First-principles data

Formula, Space group, Case, Method, Remark, Result
K2NaCoH6, Fm-3m, -, r2SCAN, -, V_zz(K) 0.00 ×10²¹ V/m²; V_zz(Na) 0.00 ×10²¹ V/m²; V_zz(Co) 0.00 ×10²¹ V/m²; V_zz(H) 1.07 ×10²¹ V/m²; H-site field-gradient asymmetry parameter 0.00; abs(C_Q) for H 0.074 MHz
SnSi7C8, Pmm2, -, HSE06, -, computed maximum bandgap in the neighbourhood of the Fermi energy 1.768 eV; computed HOMO-LUMO gap 1.768 eV
CuGaGeTe4, I-4, -, r²SCAN+rVV10, -, electron effective mass 0.45 m_e
zinc-blende ZnPo, -, -, "Meep, on r²SCAN+rVV10 with the gap of HSE06", -, polarization contrast ratio of the wire grid at a wavelength of 365 nm 22.5 dB; transmittance of the wire-grid polarizer at 365 nm 68 %
SrSn4Se8, R-3m, -, r²SCAN+rVV10, -, V_zz(Sr) -5.94 ×10²¹ V/m²; Sr-site field-gradient asymmetry parameter 0.00; abs(C_Q) for Sr 43.8 MHz; highest NQR transition frequency for Sr 7.30 MHz
ScCr6GaGe5, Pm, -, r2SCAN, -, enthalpy of formation -0.17 eV per atom
La8IrGa2, C2/m, -, r2SCAN, -, unscreened Drude plasma energy 2.21 eV; lowest bare plasma energy over all polarisations 2.06 eV; energy of the lowest plasmon mode 11.42 eV; −ε′/ε″ (633 nm) 0.25; solar absorptance of an opaque sample 37 %; daylight transmission at 10 nm thickness 19 %
Fe3Co4Al, P4/mmm, -, r2SCAN, -, imaginary part of the interband dielectric function at 3 eV 19; imaginary part of the interband dielectric function at 5 eV 5.1
Cd2HgZnTe4, Pm, -, BEEF-vdW, -, enthalpy of formation -0.34 eV per atom
Ba3MgIn2, P4/mmm, -, r2SCAN, -, shear modulus μ 12.9 GPa; elastic modulus (E) 32.4 GPa; Poisson's ratio σ 0.25; density ρ 4.63 g/cm^3; bulk modulus under hydrostatic loading 21.5 GPa; universal anisotropy index A^U 1.9
Hf6W3PdAu2, Cmmm, -, PET-MAD-S 1.6 (machine-learned potential), -, v_t (polycrystal) 1.883 km/s; θ_D from elastic constants 237.3 K
LaCuSnS3, Cmcm, -, r²SCAN+SOC, -, r²SCAN bandgap including SOC 1.46 eV
CsErCdTe3, Cmcm, Cd on Er's site, r²SCAN+rVV10 with HSE06 band edges, further charges may be stable, emission FWHM at room temperature for electron capture in charge state 0 0.44 eV
GeSiS4, I-4, -, r2SCAN, -, cell length a 5.607 Å; unit-cell parameter c 8.849 Å; density ρ 2.733 g/cm^3; mean nearest-neighbor separation 2.148 Å
monoclinic Ba2ZnO3(001) grown on rhombohedral InGaZnO4(11-20), -, -, r²SCAN+rVV10 with HSE06 band edges, -, ΔE_v (Ba2ZnO3 relative to InGaZnO4) 0.824 eV; ΔE_c (Ba2ZnO3 relative to InGaZnO4) 2.31 eV
LaZnGaAl2, I-4m2, -, r2SCAN, -, reflectance at 450 nm 64 %; reflectance at 550 nm 61 %; reflectance at 633 nm 60 %; reflectance at 650 nm 59 %
C14H13NO2, P-1, -, r²SCAN+rVV10, -, elastic modulus c11 12.7 GPa; elastic modulus c12 7.7 GPa; elastic modulus c13 10.0 GPa; elastic modulus c22 20.4 GPa; elastic modulus c23 10.6 GPa; elastic modulus c33 15.2 GPa
orthorhombic InGaN2(100) [wurtzite (11-20)] with a hexagonal MgB2(0001) overlayer, -, -, r²SCAN+rVV10, this method failed a lab check: work of separation, W_sep 3.02 J/m2
Mg2Cd2TeSe3, C2, "antisite Cd on the Mg sublattice (Cd_{Mg}), growth conditions most conducive to defect formation", r²SCAN+rVV10 with HSE06 band edges, "Its formation energy is below zero at every Fermi level, so either the crystal takes up this defect in bulk, or a competing phase that would limit it isn't listed", energy of defect formation with the Fermi level at the gap centre -0.12 eV
Zn2Sn2AsP3, C2, -, r2SCAN, -, mean force-constant self-term for Zn 105 N/m; mean force-constant self-term for Sn 183 N/m; mean force-constant self-term for As 163 N/m; mean force-constant self-term for P 169 N/m
MgCd3S4, P-43m, hole-type charge carriers, r²SCAN+SOC, -, S at carrier concentration 1e+18 cm⁻³ and T = 600 K 728 uV/K; S at carrier concentration 1e+19 cm⁻³ and T = 600 K 529 uV/K; S at carrier concentration 1e+20 cm⁻³ and T = 600 K 333 uV/K; S at carrier concentration 1e+21 cm⁻³ and T = 600 K 151 uV/K
Ac2MgGa7, P-4m2, -, r2SCAN, -, position of the reflectivity dip 610 nm; reflectance R(λ_dip) 61 %
Y11Co4Ga9, Cmmm, -, r2SCAN, -, NN Y–Co separation 2.66 Å; NN Co–Ga separation 2.71 Å; NN Y–Ga separation 3.01 Å
InRh2Te3, P-3m1, -, r2SCAN, -, band center ε_5s − E_F of occupied Te states -11.36 eV; Te 5p electron count per atom (filled states) 4.0; band center ε_5p − E_F of occupied Te states -3.06 eV